Calculated properties

Calculations on Ga3AsSb2 (Imm2) with r2SCAN+SOC yield a unit cell volume of 320.4 Å³ and a number of atoms in the cell of 12.
With r²SCAN, we obtain for AsPdS (P2_13, cubic) a unit cell volume of 215.2 Å³ and a number of formula units Z of 4.
With PBEsol, we obtain for AlRh2Zn (P4/mmm, tetragonal) a unit cell volume (Z = 1) of 52.38 Å³ and a volume per atom of 13.09 Å³.
With PBEsol, we obtain for NiAs-type PtSn a unit cell volume (Z = 2) of 80.12 Å³ and a volume per atom of 20.03 Å³.
With vdW-DF, we obtain for Al2CuPt (I-4m2, tetragonal) a unit cell volume (8 atoms) of 117.7 Å³.
With rev-vdW-DF2, we obtain for HSi (P-3m1, trigonal) a unit cell volume (4 atoms) of 64.61 Å³.
Calculations on monoclinic GeP with LDA yield a unit cell volume (Z = 12) of 459.7 Å³.
Calculations on Sc2C (P-3m1) with r²SCAN yield a unit cell volume of 54.18 Å³ and a number of atoms in the cell of 3.